DFT results

When La4N2S3 in C2/c is calculated with r2SCAN, the 5d orbital population per La atom (occupied states) is 1.7, the occupied La 5d band centre relative to the VBM is -2.37 eV, the 4f orbital population per La atom (occupied states) is 0.2, the occupied La 4f band centre relative to the VBM is -0.93 eV, the 2p orbital population per N atom (occupied states) is 3.8 and the occupied N 2p band centre relative to the VBM is -0.88 eV.
We ran r2SCAN on ordered LaGa0.8Al0.2 in P4/mmm and found that its 4p orbital population per Ga atom (occupied states) is 1.9, its occupied Ga 4p band center relative to the Fermi level is -1.41 eV, its 3p orbital population per Al atom (occupied states) is 1.9 and its occupied Al 3p band center relative to the Fermi level is -1.43 eV.
We ran r²SCAN+rVV10 on Y6AsTe5 in C2/m and found that its 4d orbital population per Y atom (occupied states) is 2.2, its 4s orbital population per As atom (occupied states) is 1.5, its occupied As 4s band center relative to the Fermi level is -11.68 eV, its 4p orbital population per As atom (occupied states) is 3.8, its occupied As 4p band center relative to the Fermi level is -3.63 eV and its 5s orbital population per Te atom (occupied states) is 1.6.
When MnVO4 (manganese vanadium oxide) in Pc is calculated with r²SCAN+U, the 3d orbital population per Mn atom (occupied states) is 4.9, the occupied Mn 3d band centre relative to the VBM is -3.93 eV, the 3d orbital population per V atom (occupied states) is 2.8, the occupied V 3d band centre relative to the VBM is -4.55 eV, the 2p orbital population per O atom (occupied states) is 4.9 and the occupied O 2p band centre relative to the VBM is -3.77 eV.
When Sr4RhGa3 intermetallic in Pmm2 is calculated with r2SCAN, the 4d orbital population per Rh atom (occupied states) is 8.8, the occupied Rh 4d band center relative to the Fermi level is -1.91 eV, the 4s orbital population per Ga atom (occupied states) is 1.4, the occupied Ga 4s band center relative to the Fermi level is -6.02 eV, the 4p orbital population per Ga atom (occupied states) is 2.8 and the occupied Ga 4p band center relative to the Fermi level is -1.57 eV.
We ran r2SCAN on Cs2KRuOF5 in I4mm and found that its 2p orbital population per O atom (occupied states) is 4.8, its occupied O 2p band centre relative to the VBM is -3.26 eV, its 2p orbital population per F atom (occupied states) is 5.7 and its occupied F 2p band centre relative to the VBM is -4.66 eV.
We ran r2SCAN on Sc3Rh2Ga9 in Immm and found that its 3d orbital population per Sc atom (occupied states) is 1.8, its occupied Sc 3d band center relative to the Fermi level is -2.20 eV, its 4d orbital population per Rh atom (occupied states) is 8.4, its occupied Rh 4d band center relative to the Fermi level is -2.94 eV, its 4s orbital population per Ga atom (occupied states) is 1.0 and its occupied Ga 4s band center relative to the Fermi level is -7.53 eV.
When LaAlTe3 in Pnma is calculated with r²SCAN+rVV10, the 5p orbital population per Te atom (occupied states) is 4.4 and the occupied Te 5p band centre relative to the VBM is -2.30 eV.
We ran r2SCAN on NbVW4Mo2 intermetallic in P-4m2 and found that its 4d orbital population per Mo atom (occupied states) is 5.3 and its occupied Mo 4d band center relative to the Fermi level is -2.55 eV.
We ran r2SCAN on LaCo2Zn in R3m and found that its 5d orbital population per La atom (occupied states) is 2.4, its occupied La 5d band center relative to the Fermi level is -2.10 eV, its 4f orbital population per La atom (occupied states) is 0.2, its occupied La 4f band center relative to the Fermi level is -1.60 eV, its 3d orbital population per Co atom (occupied states) is 7.8 and its occupied Co 3d band center relative to the Fermi level is -2.45 eV.
We ran r2SCAN on Pr2O3 in Ia-3 and found that its 5d orbital population per Pr atom (occupied states) is 1.2, its occupied Pr 5d band centre relative to the VBM is -1.63 eV, its 2p orbital population per O atom (occupied states) is 4.9 and its occupied O 2p band centre relative to the VBM is -1.09 eV.
When Cs2InAcBr6 (cesium indium actinium bromide) in P21/c is calculated with r²SCAN+rVV10, the 5f orbital population per Ac atom (occupied states) is 0.4, the occupied Ac 5f band centre relative to the VBM is -1.99 eV, the 4p orbital population per Br atom (occupied states) is 5.5 and the occupied Br 4p band centre relative to the VBM is -2.18 eV.
When Sr3Cu2Cd2P4 (strontium copper cadmium phosphide) in P-3m1 is calculated with r2SCAN, the 3d orbital population per Cu atom (occupied states) is 9.8, the occupied Cu 3d band centre relative to the VBM is -3.11 eV, the 4d orbital population per Cd atom (occupied states) is 10, the occupied Cd 4d band centre relative to the VBM is -9.51 eV, the 3p orbital population per P atom (occupied states) is 4.7 and the occupied P 3p band centre relative to the VBM is -2.99 eV.
We ran r2SCAN on HfTi4Ir in C2/m and found that its 5d orbital population per Hf atom (occupied states) is 3.2, its occupied Hf 5d band center relative to the Fermi level is -2.04 eV, its 3d orbital population per Ti atom (occupied states) is 2.9, its occupied Ti 3d band center relative to the Fermi level is -1.52 eV, its 5d orbital population per Ir atom (occupied states) is 7.9 and its occupied Ir 5d band center relative to the Fermi level is -3.69 eV.
We ran r²SCAN+rVV10 on CsCrP2SeS6 in C2 and found that its 5p orbital population per Cs atom (occupied states) is 6.0, its occupied Cs 5p band centre relative to the VBM is -7.48 eV, its 3d orbital population per Cr atom (occupied states) is 4.7, its occupied Cr 3d band centre relative to the VBM is -1.84 eV, its 3p orbital population per P atom (occupied states) is 2.8 and its 4p orbital population per Se atom (occupied states) is 4.3.
We ran r²SCAN+U on LiMoSiO4 in Cmcm and found that its 4d orbital population per Mo atom (occupied states) is 4.1, its occupied Mo 4d band centre relative to the VBM is -2.96 eV, its 3p orbital population per Si atom (occupied states) is 0.9, its occupied Si 3p band centre relative to the VBM is -5.64 eV, its 2p orbital population per O atom (occupied states) is 5.1 and its occupied O 2p band centre relative to the VBM is -4.19 eV.